1. HfMnAl (Imma), j: 0.65, double counting: fixed, bands: r2scan, kelvin: 600: r²SCAN+DMFT at 600 K with J = 0.65 eV and a fixed double counting percentage of magnetic-ion-derived states at the poorer edge of the DMFT gap Eg, reported as 0 if Eg is zero or set by a wide band 0.00 %
2. Fe3Ir13 (Amm2): PBEsol+DMFT at 600 K with a fixed double counting percentage of magnetic-ion-derived states at the poorer edge of the DMFT gap Eg, reported as 0 if Eg is zero or set by a wide band 0.00 %
3. V4Pd5Cu (P4/m), double counting: fixed, bands: pbesol, kelvin: 600: PBEsol+DMFT at 600 K with a fixed double counting percentage of magnetic-ion-derived states at the poorer edge of the DMFT gap Eg, reported as 0 if Eg is zero or set by a wide band 0.00 %
4. NbC6 (P6/mmm), double counting: fixed, bands: pbesol, kelvin: 600: PBEsol+DMFT at 600 K with a fixed double counting percentage of magnetic-ion-derived states at the poorer edge of the DMFT gap Eg, reported as 0 if Eg is zero or set by a wide band 0.00 %
5. NiPd5In2 (P4/mmm), double counting: fixed, kelvin: 600: PBEsol+DMFT at 600 K with a fixed double counting percentage of magnetic-ion-derived states at the poorer edge of the DMFT gap Eg, reported as 0 if Eg is zero or set by a wide band 0.00 %
6. Fe3Rh4Ga (P4/mmm): r²SCAN+DMFT at 600 K with a fixed double counting percentage of magnetic-ion-derived states at the poorer edge of the DMFT gap Eg, reported as 0 if Eg is zero or set by a wide band 0.00 %, mean persistent Fe moment (DMFT) 2.87 μ_B
7. manganese disilicide (MnSi2) (C2/m): PBEsol+DMFT at 600 K with a fixed double counting percentage of magnetic-ion-derived states at the poorer edge of the DMFT gap Eg, reported as 0 if Eg is zero or set by a wide band 0.00 %, mean persistent Mn moment (DMFT) 0.00 μ_B
8. Ti5Te6 (C2/c), double counting: fixed, bands: r2scan, kelvin: 600: r²SCAN+DMFT at 600 K with a fixed double counting percentage of magnetic-ion-derived states at the poorer edge of the DMFT gap Eg, reported as 0 if Eg is zero or set by a wide band 0.00 %
9. Sc3Co3GaGe2 (P-62m), double counting: fixed, kelvin: 600: PBEsol+DMFT at 600 K with a fixed double counting percentage of magnetic-ion-derived states at the poorer edge of the DMFT gap Eg, reported as 0 if Eg is zero or set by a wide band 0.00 %
10. Fe3CoN (P4/mmm), double counting: fixed, bands: r2scan, kelvin: 600: r²SCAN+DMFT at 600 K with a fixed double counting percentage of magnetic-ion-derived states at the poorer edge of the DMFT gap Eg, reported as 0 if Eg is zero or set by a wide band 0.00 %, mean persistent Fe moment (DMFT) 1.90 μ_B
11. V2RuRhAs2 (P-4m2), double counting: fixed, bands: pbesol, kelvin: 600: PBEsol+DMFT at 600 K with a fixed double counting percentage of magnetic-ion-derived states at the poorer edge of the DMFT gap Eg, reported as 0 if Eg is zero or set by a wide band 0.00 %
12. CaMo2O4 (I-4m2), double counting: following, bands: pbesol, kelvin: 600: PBEsol+DMFT at 600 K percentage of magnetic-ion-derived states at the poorer edge of the DMFT gap Eg, reported as 0 if Eg is zero or set by a wide band 0.00 %
13. Fe2CoBe7Al2 (R-3m), double counting: fixed, bands: r2scan, kelvin: 600: r²SCAN+DMFT at 600 K with a fixed double counting percentage of magnetic-ion-derived states at the poorer edge of the DMFT gap Eg, reported as 0 if Eg is zero or set by a wide band 0.00 %
14. cubic perovskite BaMoO3 (Pm-3m), j: 0.1, double counting: following, bands: r2scan, kelvin: 600: r²SCAN+DMFT at 600 K with J = 0.1 eV percentage of magnetic-ion-derived states at the poorer edge of the DMFT gap Eg, reported as 0 if Eg is zero or set by a wide band 0.00 %
15. YCrN2 (Pnma): PBEsol+DMFT at 600 K percentage of magnetic-ion-derived states at the poorer edge of the DMFT gap Eg, reported as 0 if Eg is zero or set by a wide band 0.00 %
16. YFeC2 (Amm2), double counting: fixed, bands: pbesol, kelvin: 600: PBEsol+DMFT at 600 K with a fixed double counting percentage of magnetic-ion-derived states at the poorer edge of the DMFT gap Eg, reported as 0 if Eg is zero or set by a wide band 0.00 %
17. MnFe2Al3 (P4/mmm), double counting: fixed, bands: r2scan, kelvin: 600: r²SCAN+DMFT at 600 K with a fixed double counting percentage of magnetic-ion-derived states at the poorer edge of the DMFT gap Eg, reported as 0 if Eg is zero or set by a wide band 0.00 %
18. TiVTc2 (Fm-3m), double counting: fixed, bands: r2scan, kelvin: 600: r²SCAN+DMFT at 600 K with a fixed double counting percentage of magnetic-ion-derived states at the poorer edge of the DMFT gap Eg, reported as 0 if Eg is zero or set by a wide band 0.00 %
19. MoMn5C2 (Cmmm), double counting: fixed, bands: pbesol, kelvin: 600: PBEsol+DMFT at 600 K with a fixed double counting percentage of magnetic-ion-derived states at the poorer edge of the DMFT gap Eg, reported as 0 if Eg is zero or set by a wide band 0.00 %
20. FeNi2B (Pnma): PBEsol+DMFT at 600 K with a fixed double counting percentage of magnetic-ion-derived states at the poorer edge of the DMFT gap Eg, reported as 0 if Eg is zero or set by a wide band 0.00 %, mean persistent Fe moment (DMFT) 1.95 μ_B
21. Li6Ba3Fe3Al3As8P (Pmmn), double counting: fixed, bands: r2scan, kelvin: 600: r²SCAN+DMFT at 600 K with a fixed double counting percentage of magnetic-ion-derived states at the poorer edge of the DMFT gap Eg, reported as 0 if Eg is zero or set by a wide band 0.00 %
22. Ni3Zn4 (P63/m): PBEsol+DMFT at 600 K with a fixed double counting percentage of magnetic-ion-derived states at the poorer edge of the DMFT gap Eg, reported as 0 if Eg is zero or set by a wide band 0.00 %
23. Ti6AuSb (Pm-3): PBEsol+DMFT at 600 K with a fixed double counting percentage of magnetic-ion-derived states at the poorer edge of the DMFT gap Eg, reported as 0 if Eg is zero or set by a wide band 0.00 %
24. ZrTi3N4 (Pm-3m): r²SCAN+DMFT at 600 K with a fixed double counting percentage of magnetic-ion-derived states at the poorer edge of the DMFT gap Eg, reported as 0 if Eg is zero or set by a wide band 0.00 %
25. FeCo3Ge (Cmcm): r²SCAN+DMFT at 600 K with a fixed double counting percentage of magnetic-ion-derived states at the poorer edge of the DMFT gap Eg, reported as 0 if Eg is zero or set by a wide band 0.00 %
26. Nb2V10Au3Hg (Pmmm), u: 4.5, double counting: fixed, bands: r2scan, kelvin: 600: r²SCAN+DMFT at 600 K with U = 4.5 eV and a fixed double counting percentage of magnetic-ion-derived states at the poorer edge of the DMFT gap Eg, reported as 0 if Eg is zero or set by a wide band 0.00 %
27. VMn3Al2 (P-3m1), double counting: fixed, bands: r2scan, kelvin: 600: r²SCAN+DMFT at 600 K with a fixed double counting percentage of magnetic-ion-derived states at the poorer edge of the DMFT gap Eg, reported as 0 if Eg is zero or set by a wide band 0.00 %
28. Pd3RhSe4 (P2/m), double counting: fixed, bands: pbesol, kelvin: 600: PBEsol+DMFT at 600 K with a fixed double counting percentage of magnetic-ion-derived states at the poorer edge of the DMFT gap Eg, reported as 0 if Eg is zero or set by a wide band 0.00 %
29. TaFeB (P-62m), double counting: fixed, kelvin: 600: r²SCAN+DMFT at 600 K with a fixed double counting percentage of magnetic-ion-derived states at the poorer edge of the DMFT gap Eg, reported as 0 if Eg is zero or set by a wide band 0.00 %
30. Cr3TeSe2 (Cmcm): PBEsol+DMFT at 600 K with a fixed double counting percentage of magnetic-ion-derived states at the poorer edge of the DMFT gap Eg, reported as 0 if Eg is zero or set by a wide band 0.00 %, mean persistent Cr moment (DMFT) 4.01 μ_B
31. Co3Ga2Ge (Cmmm): r²SCAN+DMFT at 600 K with a fixed double counting percentage of magnetic-ion-derived states at the poorer edge of the DMFT gap Eg, reported as 0 if Eg is zero or set by a wide band 0.00 %
32. K2Ba3Fe8Co2As10 (C2/m), u: 6.9, double counting: fixed, bands: r2scan, kelvin: 600: r²SCAN+DMFT at 600 K with U = 6.9 eV and a fixed double counting percentage of magnetic-ion-derived states at the poorer edge of the DMFT gap Eg, reported as 0 if Eg is zero or set by a wide band 0.00 %